Simulation summary

PBEsol+SOC run on ThAs (Fm-3m) finished: energy below which phonons contribute half of the electrical resistivity at 77 K = 12 meV